- hafnium(IV) telluride (space group Fd-3m, #227), (100)-oriented surface: PET-MAD, on structures that it relaxed and DFT didn't (remark: on (100), nearest to Hf and Te) MLIP energy of adjacent coadsorbed H2 fragments (MLIP-relaxed structures) 0.38 eV